* monoclinic AcIn$_2$LaSe$_4$ in P2/m, #10: r2SCAN+rVV10 mean Bader charge (La) 1.83 e, mean Bader charge (In) 0.61 e, mean Bader charge (Ac) 1.97 e, mean Bader charge (Se) -1.25 e
* tetragonal Fe$_5$Ni$_2$Pt in I4/mmm, #139: r2SCAN volume 12.2 Å³ per atom
* melt-quenched amorphous Zr$_{16.67}$Si$_{16.67}$O$_{66.67}$ (at.%), $\mathrm{H_{O}}$, site-averaged, E$_F$ − E$_{VBM}$ = 0, reservoirs: H$_2$ molecules and O$_2$ molecules: r2SCAN (remark: the same calculation in HSE06 failed its lab check; a learned potential made the glass) formation energy (charge +1) 1.91 eV, formation energy (charge 0) 5.78 eV, formation energy (charge -1) 9.60 eV
* hcp Ho in P63/mmc: r2SCAN isotropic shear modulus 30.5 GPa, isotropic Young's modulus 74.1 GPa, isotropic Poisson's ratio 0.214, elastic constant C11 87.3 GPa, elastic constant C12 29.7 GPa, elastic constant C13 16.9 GPa [measured: shear modulus 26.3 GPa (hexagonal), Young's modulus 65.2 GPa (hcp), Poisson's ratio 0.231 (hcp), C11 76.2 GPa (hcp, single crystal, 300 K), C12 25.6 GPa (single crystal), C13 21 GPa (hexagonal, single crystal, 298 K)]
* tetragonal CrPt$_9$Zr$_2$ in P4/mmm, #123: r2SCAN site moments (Cr) 3.38 μB
* hexagonal Al$_3$Mg$_2$Ni in P6$_3$/mmc, #194: EAM (force field) lowest optical phonon at the zone centre (negative if imaginary) 67.62 cm⁻¹
* tetragonal Ba$_3$O$_5$Sc$_2$Se in P4/mmm, #123, positive charge carriers (holes): HSE06 + spin-orbit coupling Seebeck coefficient at 900 K (doping 1e+18 per cm³) 688 μV/K, Seebeck coefficient at 900 K (doping 1e+19 per cm³) 490 μV/K, Seebeck coefficient at 900 K (doping 1e+20 per cm³) 298 μV/K, Seebeck coefficient at 900 K (doping 1e+21 per cm³) 143 μV/K
* melt-quenched amorphous Ge$_{21}$Sb$_{12}$Te$_{67}$: r2SCAN+rVV10 (remark: a learned potential made the glass) density 5.567 g/cm³, Young's modulus 21.864 GPa, mean coordination 2.683, mean bond length 2.759 Å, formation energy 0.046 eV/atom